Simulation summary

| compound | space group | method | cell volume per atom [Å^3/atom] |
|---|---|---|---|
| Hf4VZn3 | P4/mmm | r2SCAN | 17.9 |
| distorted inverse trirutile Mn2TeO6 | - | r2SCAN | 10.7 |